Compound  Space group  Method  V(300 K) [Å³/atom]  Density at room temperature [g/cm3]  Bulk modulus without zero-point or thermal effects [GPa]  expt.
rhombohedral BiAlO3  R3c  DFT-r2SCAN  11.26  8.38  130  density 8.201 g/cm³ (perovskite, from unit-cell volume)